First-principles data

Compound, Functional, Result
2D heterostructure BiBrTe/MoSi₂N₄, HSE06 with r2SCAN's spin-orbit shift, calculated band gap of the bottom layer 2.40 eV
2D heterostructure GeS/MgPSe₃, HSE06 with r2SCAN's spin-orbit shift, calculated band gap of the bottom layer 3.039 eV; calculated band gap of the top layer 2.380 eV
2D heterostructure PtS₂/PtTeS, HSE06 with r2SCAN's spin-orbit shift, calculated band gap of the bottom layer 1.230 eV; calculated band gap of the top layer 2.621 eV
2D heterostructure WSSe/PtSeS, HSE06 with r2SCAN's spin-orbit shift, calculated band gap of the bottom layer 2.11 eV; calculated band gap of the top layer 1.90 eV